Calculated properties

[DFT-PBEsol] hexagonal AsLa2Ni2Si (P-6m2): frequency of the lowest Γ-point optical mode (negative values denote imaginary frequencies) = 82.53 cm⁻¹, phonon-limited basal-plane resistivity at 300 K = 30.12 micro-ohm cm, ρph(300 K) along c = 464.3 micro-ohm cm, λ = 0.311, 300 K electron mean free path = 6.020 nm
[Stillinger-Weber (force field)] tetragonal ordered Cd0.25Hg0.25Zn0.5S (I-4): frequency of the lowest Γ-point optical mode (negative values denote imaginary frequencies) = 102.9 cm⁻¹